Calculations on CaCu5-type LaCu$_5$ in P6/mmm, no. 191 with PET-OMat-S (machine-learned potential) yield a volume of the unit cell of 95.26 Å³, a number of atoms in the cell of 6 and a volume per atom of 15.88 Å³.

With GGA-PBEsol, we obtain for Sc2FePt in P4/mmm a unit cell volume of 63.03 Å³, a number of formula units Z of 1 and a volume per atom of 15.76 Å³.

Calculations on ZrWS$_4$ in P-6m2, no. 187 with GFN1-xTB (tight binding) (remark: doubtful: it relaxed to a cell whose proportions differ from the given one's by over 8%) yield a unit-cell volume of 114.2 Å³ and a number of atoms in the cell of 6.

With MACE-MPA-0 (machine-learned potential), we obtain for Ga$_6$As$_2$PSb$_3$ in P31m, no. 157 a unit cell volume of 315.8 Å³ and a number of atoms in the cell of 12.

Calculations on Ba$_2$GeTe$_2$F$_2$ in P-4m2, no. 115 with LC-ωPBE yield a cell volume of 203.5 Å³, a number of atoms in the cell of 7 and a volume per atom of 29.07 Å³.

With r²SCAN+SOC, we obtain for Ta3Pt4Cu in Pmmm a volume of the unit cell (8 atoms) of 124.3 Å³.

With r²SCAN+U, we obtain for wurtzite CoO in P63mc a conventional cell volume of 47.72 Å³ and a number of atoms in the cell of 4.

With r²SCAN, we obtain for AgCuPdSn in Pm, no. 6 a unit cell volume (8 atoms) of 130.5 Å³ and a volume per atom of 16.32 Å³.

With r²SCAN+rVV10, we obtain for C15 CaIr$_2$ in Fd-3m, no. 227 a volume of the unit cell (24 atoms) of 422.6 Å³.

Calculations on LaNi$_9$In$_2$ in P4/mbm, no. 127 with r²SCAN+rVV10 yield a unit-cell volume of 326.3 Å³ and a number of formula units Z of 2.

With optB88-vdW, we obtain for barium hexafluorotitanate in R-3m, no. 166 a volume of the conventional unit cell (hexagonal axes) of 352.8 Å³ and a number of atoms in the cell of 24.

Calculations on calcium tungstate in P2/c, no. 13 with LDA yield a unit cell volume of 144.8 Å³ and a number of atoms in the cell of 12.

Calculations on ordered Hf$_{0.8}$Zr$_{0.2}$Se$_2$ in C2/m, no. 12 with rev-vdW-DF2 yield a unit-cell volume of 747.2 Å³, a number of atoms in the cell of 30 and a volume per atom of 24.91 Å³.

With r²SCAN, we obtain for RuFeO$_3$ in Amm2, no. 38 (remark: not the ground state; doubtful) a volume of the conventional unit cell of 120.9 Å³ and a number of atoms in the cell of 10.

Calculations on Cs2TlCl3 in Immm with PET-OMAD-S (machine-learned potential) yield a unit cell volume (12 atoms) of 450.2 Å³.

Calculations on GaB$_2$N$_3$ in Imm2, no. 44 with GGA-PBEsol yield a volume of the unit cell of 88.86 Å³ and a number of atoms in the cell of 12.